Computed values

According to r2SCAN shifted to the HSE06 gap, Y2Ti3O9 in #62 has a direct-transition absorption onset at α = 1 × 10⁴ cm⁻¹ of 4.08 eV, a calculated E_onset − E_g of 0.20 eV, a direct-transition absorption onset at α = 10 × 10⁴ cm⁻¹ of 4.21 eV, an α_dir(589 nm) of 0.00 per μm and a η_max of an ideal 0.5 μm thick solar cell (direct transitions only) of 0.0 %.